Computed values

Q: What does hybrid DFT (HSE06) give for monoclinic Na4H4Cl5F3 (Cm, No. 8)?
A: The ⟨d_NN⟩ for F is 1.000 Å and the ⟨d_NN⟩ for Cl is 1.688 Å.